Simulation summary

We ran r²SCAN+SOC on electrons in ZnTa2O6 (space group P42/mnm) and found that its thermoelectric power (TEP) at 600 K with doping of 1e+18 per cubic centimetre is -758 μV K⁻¹, its thermoelectric power (TEP) at 600 K with doping of 1e+19 per cubic centimetre is -560 μV K⁻¹, its thermoelectric power (TEP) at 600 K with doping of 1e+20 per cubic centimetre is -361 μV K⁻¹ and its thermoelectric power (TEP) at 600 K with doping of 1e+21 per cubic centimetre is -165 μV K⁻¹.
We ran r²SCAN+rVV10 on Ir(001) on BaF2(111) (fluorite structure) and found that its interfacial distance is 2.18 Å.
When ScGa5Al (space group P4/mmm, #123) is calculated with r2SCAN, the R(450 nm) is 65 %, the R(550 nm) is 71 %, the R(633 nm) is 75 % and the R(650 nm) is 76 %.
We ran r2SCAN on SrLa4Ag5 (space group P4/mmm, #123) and found that its real part of the dielectric function at 633 nm is -3.0 and its imaginary part of the relative permittivity at 633 nm is 11.
We ran HSE06+D3 on inverse spinel MgIn2S4 (space group Imma, #74) (remark: in the model cell's axes, which needn't be the real crystal's) and found that its elastic stiffness coefficient c11 is 139 GPa, its elastic stiffness coefficient c12 is 43.3 GPa, its elastic stiffness coefficient c13 is 71.7 GPa, its elastic stiffness coefficient c33 is 104 GPa, its elastic stiffness coefficient c44 is 43.4 GPa and its elastic stiffness coefficient c66 is 16.0 GPa.
When ReSi (space group P4/nmm) is calculated with r2SCAN, the calculated density is 13.32 g/cm3, the E_compound − E_competing phases is 56 meV atom⁻¹, the atomization energy per atom is 6.39 eV per atom and the total DOS at the Fermi energy is 0.43 per eV per atom. Experiment gives ReSi (FeSi type (B20), P213) a density of 13.4 g/cm³.
When PuNi3-type YIr3 is calculated with r2SCAN, the intraband plasma frequency is 3.12 eV, the rms Fermi velocity ⟨v_F²⟩^(1/2) is 2.67 ×10⁵ m/s, the ρλ is 14.7 ×10⁻¹⁶ Ω m², the plasma frequency along the direction where it is lowest is 2.97 eV, the maximum plasma frequency is 3.39 eV and the resistivity scaling figure of merit ρλ for the best axis is 13.3 ×10⁻¹⁶ Ω m².
We ran r²SCAN+U on LaFeTeO6 (space group P-31c, #163) and found that its E_form is -2.2 eV per atom.
When YVRu2 (space group P4/mmm, #123) is calculated with r2SCAN, the atomic volume is 16 Å³ per atom.
When LiPr(SO4)2 (space group P21/c, #14) is calculated with r2SCAN (remark: 4f levels left out), the energy above the ground-state hull is 0.0 meV atom⁻¹ and the calculated density is 3.58 g/cm3. Measurements on it find a density of 3.57 g/cm³ (monoclinic, pycnometry).
We ran r2SCAN on Ag8SeF6 (space group R-3, #148) and found that its hydrostatic bulk modulus is 67.3 GPa.
When BaZnB2O5 (space group C2, #5) (temperature: 300 K) is calculated with r2SCAN, the median phonon mean free path for heat conduction is 25 nm, the median group velocity of heat-carrying phonons is 2.7 km s⁻¹ and the median τ of heat-carrying phonons is 7.4 ps.
When non-crystalline Sb0.43Se0.25Te0.21Ge0.11 is calculated with r²SCAN with HSE06's shift (remark: a learned potential made the glass), the real part of the refractive index at 1550 nm is 4.537.
We ran r²SCAN-L on KB6 (space group Pm-3m, #221) and found that its computed band-gap energy is 0.0 eV.
We ran r2SCAN on CaCrMnP2 (space group I-4m2) (-3% biaxial strain in the (100) plane) (remark: doubtful) and found that its lowest zone-centre optic mode frequency (negative when imaginary) is 162.3 cm⁻¹.
We ran HSE06 on O vacancy in alpha-quartz SiO2 (space group P3221) (remark: shallow levels aren't counted) and found that its most positive stable charge state is 2 e and its min. stable charge state is -1 e.
We ran HSE06 on SrSn4Se5 (space group Immm) (-1% uniaxial strain along [010]) and found that its computed band-gap energy is 0.5 eV.
When CaSc2O4 (space group Cmcm, #63) (start: r²SCAN) is calculated with GW (G0W0@r²SCAN), the computed band-gap energy is 5.3 eV.
When LiY4Ni3 (space group I4/mmm, #139) is calculated with r2SCAN, the calculated density is 5.56 g/cm3, the E_compound − E_competing phases is 73 meV atom⁻¹, the atomization energy per atom is 4.21 eV per atom and the total DOS at the Fermi energy is 0.73 per eV per atom.
When a neutral Ga vacancy in Ga2Al2P3As (space group C2) (32-atom cell, from the pure elements) is calculated with HSE06 (remark: doubtful: it includes the strain energy of another functional's geometry), the defect formation enthalpy ΔH_f is 5.2 eV.
When RbLiCe2S4 (space group Cmcm, #63) (temperature: 600 K) is calculated with r²SCAN+rVV10, the lattice thermal conductivity (k_L) is 1.3 W/mK, the isotopically pure lattice thermal conductivity is 1.3 W/mK, the polycrystalline lattice thermal conductivity (100 nm grain size) is 1.0 W/mK, the thermal diffusivity due to phonons is 0.84 mm²/s, the C_V is 1.55 MJ/(m³ K) and the heat-capacity-weighted anharmonic linewidth-to-frequency ratio in percent is 4.8.
When W3Al8(112) (space group C2/m, #12) is calculated with r2SCAN, the surface formation energy is 1.9 J m⁻².
When the (112) surface of GdMgSn (space group I4/mmm) is calculated with r2SCAN, the work function is 4.1 eV.
When Rb2Pd3US6 (space group Fmmm, #69) is calculated with r2SCAN, the G-modulus is 11.2 GPa, the Young's modulus (Y) is 29.9 GPa, the ν is 0.33, the calculated density is 5.01 g/cm3, the hydrostatic bulk modulus is 26.8 GPa and the A_U is 1.1.
When MgSnZn4O6 (space group P3, #143) is calculated with PBEsol (remark: doubtful), the hole effective mass (harmonic mean over directions) is 4.395 mₑ.
When InAsSe (space group Pbam, #55) is calculated with r2SCAN, the calculated density is 5.23 g/cm3, the E_compound − E_competing phases is 22 meV atom⁻¹ and the atomization energy per atom is 3.04 eV per atom.
We ran r²SCAN+rVV10 on C10H4N2S4 (space group P21/c, #14) and found that its bulk modulus K is 12 GPa.
When Na2PdH6 (space group Fm-3m) (+2% uniaxial strain along [001]) is calculated with r²SCAN+D3(BJ), the lowest zone-centre optic mode frequency (negative when imaginary) is 149.6 cm⁻¹, the mean clamped-ion dielectric constant is 3.369, the n_∞ (orientational average) is 1.835 and the optical anisotropy Δn (n_e − n_o) is -0.002.
When BaBiSb (space group P21/m) is calculated with r²SCAN+rVV10, the ε″ (interband, 0.5 eV) is 13, the ε″ (interband, 0.75 eV) is 13, the ε″ (interband, 1 eV) is 16, the ε″ (interband, 1.25 eV) is 21, the ε″ (interband, 1.5 eV) is 18 and the ε″ (interband, 2 eV) is 18.
When Rb3Y2HfS6 (space group C2/m, #12) is calculated with r²SCAN+rVV10, the Y-site V_zz is 1.52 ×10²¹ V/m², the EFG asymmetry parameter η at the Y site is 0.07, the Hf-site V_zz is 1.20 ×10²¹ V/m², the EFG asymmetry parameter η at the Hf site is 0.69, the absolute value of eQV_zz/h at the hafnium nucleus is 98.1 MHz and the highest-frequency Hf NQR line is 20.0 MHz.
When substitutional Sr on the Rb site in Rb2PdF6 (space group Fm-3m, #225) is calculated with r²SCAN with HSE06 band edges (remark: further charges may be stable; Its formation energy is below zero at every Fermi level, so either the crystal takes up this defect in bulk, or a competing phase that would limit it isn't listed), the zero-phonon line energy E_ZPL for capture of a hole by the defect with charge 0 is 2.24 eV, the d_FC (hole capture, initial charge state 0) is 1.55 eV, the average vibrational quantum for hole capture by a center of charge 0 is 42 meV, the lower bound on the HR factor for hole capture at charge 0 is 37.0 and the classical activation barrier to radiationless hole capture at a centre of charge 0 is 0.07 eV.
When Dy3BeCrS7 (space group P63, #173) is calculated with r2SCAN, the electron density-of-states effective mass is 4.9 mₑ, the 300 K effective density of conduction-band states N_C is 2.7e+20 per cm³, the energy offset of the next same-spin conduction band is 0.00 eV, the hole effective mass is 0.98 mₑ, the valence-band density-of-states effective mass is 1.5 mₑ and the effective density of states at the valence band edge at 300 K is 4.5e+19 per cm³.